Computed values

At the r²SCAN level, cubic SrMo<sub>2</sub>O<sub>6</sub> in Fm-3m shows a width of the transparency window above the lowest plasmon of 1.24 eV, a bandwidth of hyperbolic dispersion of 0.00 eV, a CIELAB chroma C*<sub>ab</sub> of 81, a CIE 1976 lightness (L*) of 64, an a* of 53 and a CIELAB b* of 61.

At the r2SCAN+U level, cubic Li<sub>4</sub>Co<sub>3</sub>O<sub>8</sub> in P4<sub>1</sub>32 shows a density of 4.27 g cm⁻³.